Simulation summary

Task: estimate the MACE-MPA-0 (machine-learned potential) result for In2GaAlSe6 in Cm.
Answer: unit cell volume 508.7 Å³, number of formula units Z 2 and volume per atom 25.43 Å³

Q: What does r2SCAN give for B1 Ga1 Li2 Se4 in I-4, #82?
A: The unit cell volume is 329.8 Å³ and the number of formula units Z is 2.

Q: What does rigid-ion Morse (force field) give for O8 Ti3 Zr1 in P-4m2, #115?
A: The unit cell volume is 146.6 Å³ and the number of formula units Z is 1.

Q: What does MACE-MPA-0 (machine-learned potential) give for Fe1 Ni3 S4 in I-42m, #121?
A: The unit cell volume (Z = 2) is 256.2 Å³ and the volume per atom is 16.01 Å³.

Task: estimate the r2SCAN result for Co2In in P63/mmc.
Answer: unit cell volume 86.48 Å³ and number of formula units Z 2

Q: What does AM05 give for Mg3 Se1 Sn1 Te3 in Pmm2, #25?
A: The unit cell volume is 276.7 Å³, the number of atoms in the cell is 8 and the volume per atom is 34.59 Å³.

Q: What does PET-OMat-S (machine-learned potential) give for Ba1 Bi1 Sb2 in C2/m, #12?
A: The unit cell volume is 604.8 Å³, the number of atoms in the cell is 16 and the volume per atom is 37.80 Å³.

Task: estimate the PBEsol result for Mg1 S2 Sr1 in Pmmn, #59.
Answer: unit cell volume (Z = 2) 182.1 Å³ and volume per atom 22.76 Å³

Q: What does r2SCAN give for GeF3 in Fm-3m?
A: The unit cell volume is 522.2 Å³ and the number of atoms in the cell is 32.

Q: What does r2SCAN give for Ga1 Mn4 Se8 in F-43m, #216?
A: The unit cell volume (Z = 4) is 1151 Å³.

Q: What does optPBE-vdW give for Co3 Sn1 Zn2 in P-3m1, #164?
A: The unit cell volume is 78.70 Å³ and the number of atoms in the cell is 6.

Q: What does PBEsol give for BaSrZr2O6 in P4/mmm?
A: The unit cell volume is 143.7 Å³ and the number of atoms in the cell is 10.